Simulation summary

formula	symmetry	system	method	remark	substitutional energy [eV]
Ti₂GeO₆	P4₂/mnm	Bi_Ti, 1 of 8 replaced	r²SCAN+D3(BJ)	doubtful: it includes the strain energy of another functional's geometry	7.98
15R-SiC	-	Ge_Si (site 5 of 5), 1 of 35 replaced	DFT (LDA)	doubtful: it includes the strain energy of another functional's geometry	1.32